When Sc₆IrO₁₂ [R-3] is calculated with DFT-PBEsol, the volume of the conventional unit cell (hexagonal axes) is 635.9 Å³, the number of formula units Z is 3 and the volume per atom is 11.16 Å³.